Task: estimate the MACE-MPA-0 (machine-learned potential) result for Mg2Hf3GeO10 (Cm).
Answer: cell volume 415.4 Å³ and number of atoms in the cell 32

Q: What does r2SCAN+rVV10 give for PbSb2F14 (P-1)?
A: The unit-cell volume is 270.3 Å³ and the number of formula units Z is 1.

Q: What does r2SCAN+rVV10 give for tungsten oxytetrachloride (WOCl4) (I4)?
A: The volume of the conventional unit cell is 277.2 Å³ and the number of atoms in the cell is 12.

Q: What does r2SCAN give for Sn3Si7 (Cm)?
A: The volume of the conventional unit cell is 481.2 Å³ and the number of formula units Z is 2.

Q: What does r2SCAN give for Sc2AuGa (Fm-3m)?
A: The unit cell volume is 307.8 Å³ and the number of atoms in the cell is 16.

Task: estimate the PET-MAD-S 1.6 (machine-learned potential) result for MgScPdIn (F-43m).
Answer: conventional cell volume (Z = 4) 304.9 Å³

Q: What does r2SCAN give for Tl2O (Fd-3m)?
A: The volume of the conventional unit cell (48 atoms) is 1099 Å³.

Q: What does PBE give for TaTi2C3 (Immm)?
A: The volume of the unit cell (Z = 2) is 126.7 Å³ and the volume per atom is 10.56 Å³.